Computed values

We ran HSE06 on CoFe<sub>2</sub>Ni<sub>3</sub>Pt<sub>6</sub> (C2/m, No. 12) and found that its cell volume V is 331.0 Å³, its number of formula units Z is 2 and its volume per atom is 13.79 Å³. When CoPdNi2Ge4 (Pm) is calculated with LDA, the cell volume V is 107.5 Å³ and the number of formula units Z is 1.